Calculated properties

intermetallic Hf4CoAg (space group F-43m) was studied in DFT-r2SCAN, where its cell volume V (96 atoms) equals 1845 Å³.
Within DFT-HSE06, defect chalcopyrite cadmium thiogallate is found to have a cell volume V of 323.7 Å³ and a number of formula units Z of 2.
Within rVV10, intermetallic ZrNbV4 (space group F-43m) is found to have a cell volume V of 386.2 Å³, a number of formula units Z of 4 and a volume per atom of 16.09 Å³.
bismuth oxyselenide (space group I4/mmm) was studied in PET-MAD-S 1.6 (machine-learned potential), where its cell volume V (Z = 2) equals 185.6 Å³ and its volume per atom equals 18.56 Å³.
Within DFT-PBEsol, NiCo3Si4 (nickel cobalt silicide) (space group R3) is found to have a cell volume V (hexagonal axes, 24 atoms) of 255.9 Å³.
Within DFT-r2SCAN, Ag2GeTeSe2 (space group Cmc21) is found to have a cell volume V of 663.4 Å³ and a number of formula units Z of 4.
Within r2SCAN+rVV10, intermetallic CaAl5 (space group P6/mmm) is found to have a cell volume V (6 atoms) of 117.5 Å³.
Within DFT (LDA), intermetallic MgZrCoIn (space group F-43m) is found to have a cell volume V (16 atoms) of 258.4 Å³.
Cu3PO4F3 (space group R3) was studied in vdW-DF-cx, where its cell volume V (hexagonal axes, Z = 3) equals 460.9 Å³.
Zr3AlC (zirconium aluminum carbide) (space group Cmcm) was studied in DFT-r2SCAN, where its cell volume V equals 364.0 Å³ and its number of formula units Z equals 4.
Within HISS, Sc4BiSb3Se4 (space group I4mm) is found to have a cell volume V (24 atoms) of 582.2 Å³.
Cs2Li4MoO6 (space group P-3m1) was studied in DFT-r2SCAN, where its cell volume V equals 171.5 Å³, its number of formula units Z equals 1 and its volume per atom equals 13.19 Å³.
intermetallic Hf2MoRe3 (space group P63/mmc) was studied in DFT-PBE, where its cell volume V (12 atoms) equals 211.0 Å³.
NiWF6 (space group R-3) was studied in DFT-HSE06, where its cell volume V (hexagonal axes, Z = 3) equals 327.5 Å³.
Within HISS, Pd6Ga (space group R-3) is found to have a cell volume V (hexagonal axes, 21 atoms) of 314.1 Å³ and a volume per atom of 14.96 Å³.
natisite-type Li2TiGeO5 was studied in PBE+U, where its cell volume V equals 202.1 Å³ and its number of formula units Z equals 2.
Within DFT-PBE, GaAlSbAs (space group I212121) is found to have a cell volume V of 427.3 Å³ and a number of formula units Z of 4.
Within r2SCAN+rVV10, TlYTeSe (space group P63mc) is found to have a cell volume V of 251.1 Å³ and a number of formula units Z of 2.
Within DFT-r2SCAN, BaSrHfZrO6 (space group Pmmm) is found to have a cell volume V of 144.2 Å³ and a number of formula units Z of 1.
Hf2Ir2Co2GaAl (space group P-4m2) was studied in MACE-MPA-0 (machine-learned potential), where its cell volume V (8 atoms) equals 118.8 Å³.
Within DFT (LDA), Zn4S2SeTe (space group I-42m) is found to have a cell volume V of 343.4 Å³ and a number of formula units Z of 2.
ordered Ta0.5Nb0.5N (space group P-6m2) was studied in DFT-PBEsol, where its cell volume V equals 41.67 Å³ and its number of atoms in the cell equals 4.
intermetallic Nb4Pd (space group C2/m) was studied in DFT-r2SCAN, where its cell volume V (10 atoms) equals 172.7 Å³.
Cs6Te2SeS (space group P3) was studied in PET-MAD-S 1.6 (machine-learned potential), where its cell volume V equals 471.6 Å³, its number of formula units Z equals 1 and its volume per atom equals 47.16 Å³.
Within PET-OMat-S (machine-learned potential), GdLaO2 (gadolinium lanthanum oxide) (space group R-3m) is found to have a cell volume V (hexagonal axes, 12 atoms) of 192.8 Å³.
TaWGe2 (tantalum tungsten germanide) (space group P4/mmm) was studied in DFT-r2SCAN, where its cell volume V equals 69.34 Å³ and its number of atoms in the cell equals 4.
Mg2CdZn2S5 (magnesium cadmium zinc sulfide) (space group I-4m2) was studied in DFT-r2SCAN, where its cell volume V equals 437.4 Å³, its number of formula units Z equals 2 and its volume per atom equals 21.87 Å³.
Within rVV10, WMoO6 (tungsten molybdenum oxide) (space group Pmc21) is found to have a cell volume V of 205.9 Å³ and a number of formula units Z of 2.
Li3(SO4)Br (space group R3m) was studied in DFT-PBE, where its cell volume V (hexagonal axes, Z = 3) equals 370.2 Å³ and its volume per atom equals 13.71 Å³.
Within DFT-r2SCAN, intermetallic ScTi2Tc4 (space group R-3m) is found to have a cell volume V (hexagonal axes) of 321.1 Å³ and a number of atoms in the cell of 21.
Within r2SCAN+rVV10, CsK2TaSe4 (space group Ama2) is found to have a cell volume V (Z = 4) of 1161 Å³.
Within r2SCAN+SOC, Fr2Cs3RbH6 (francium cesium rubidium hydride) (space group Cm) is found to have a cell volume V of 769.9 Å³ and a number of atoms in the cell of 24.